Calculated properties

Formula, Space group, Case, Theory, Calculated bandgap energy [eV], observed
C9H11ClN2O, P-1, at 1 GPa, HISS, 3.92, -
Mn4(PO4)3, P-1, -, HSE06 hybrid DFT, 1.99, -
NaLi2USe4, I4/mmm, -, HSE06 hybrid DFT, 1.56, -
La3Ru2Si3, C2/m, in the La3Ru2Ge3 lattice, GGA-PBEsol, 0.00, -
Cs2SnCl2I2, I4/mmm, -, TASK, 2.48, "optical gap 2.62 eV (powder, diffuse reflectance)"
lithium nickel vanadate, P4_122, -, HSE06 hybrid DFT, 3.94, -
RbNa2Sn2Cl7, Imm2, -, HSE06 hybrid DFT, 2.57, -
ordered Al0.8Ga0.2As, I-4, -, vdW-DF3-opt1, 1.43, -